First-principles data

formula, space group, functional, total magnetic moment per atom [μB per atom]
LaSBr, P4/nmm, PBE, 0.0
MoTc, Pm-3m, r2SCAN, 0.0
BeNb2GdB5, "P63/mmc, no. 194", r2SCAN, 0.8
ordered TaW0.5Mo0.5, "Fm-3m, no. 225", PBEsol, 0.0
PtNbGe, "Pnma, no. 62", r2SCAN, 0.0
W5Ta3C7, "P4/mmm, no. 123", r2SCAN, 0.0
CaNi5As3, Cmcm, r2SCAN, 0.0
AgBiMn2O6, Imma, PBE, 0.0
Mo2O3, Ia-3, r2SCAN+U, 0.0
Be3Ru, "Pm-3m, no. 221", PBE, 0.0
BaMo2As2, Amm2, r2SCAN+rVV10, 0.0
OsO2F, "Imma, no. 74", r2SCAN, 0.0